Lu3O4Br (space group #123) by r2SCAN → unit-cell volume (Z = 1) 130.8 Å³
cubic zirconium trialuminide by r2SCAN → unit-cell volume 68.20 Å³, number of formula units Z 1